formula, space group, method, result
GaAu3Ba4, Pmm2, "Eliashberg theory (on r²SCAN's linear response, with PBEsol's spin-orbit correction)", "linear specific heat coefficient γel (r2SCAN, incl. any SOC correction) 16.13 mJ/(mol K²); Tc (anisotropic Eliashberg, r2SCAN, any SOC correction included) 0.2 K; λep 0.43; r2SCAN superconducting transition temperature from isotropic Eliashberg theory including any spin-orbit correction 0.2 K; clean-limit λL (r2SCAN, SOC-corrected where applicable) 84 nm; coherence length ξ of the defect-free superconductor from r2SCAN, with any correction for spin-orbit interaction 1989 nm"
Ta2Ce5O12, C2/m, r²SCAN+U, density-of-states mass of conduction electrons 5.0 m₀; Nc at 300 K 2.8e+20 per cm³; CB1–CB2 separation within the CBM spin channel 0.26 eV; valence band DOS mass 19 m₀; Nv at 300 K 2.1e+21 per cm³; splitting between the top valence band and the next same-spin band 0.00 eV